Formula & Symmetry & Theory & Atomic volume [Å^3/atom] \\
\hline
monoclinic Zr$_{32}$N$_{43}$ & Cm & r²SCAN & 13 \\
monoclinic Ru$_2$O$_3$ & C2/c & r²SCAN & 10 \\
hexagonal Y$_3$GeN$_2$ & P6$_3$/mmc & LDA & 17 \\
triclinic Na$_2$H$_4$Te$_2$O$_7$ & P$\bar{1}$ & r2SCAN+rVV10 & 12 \\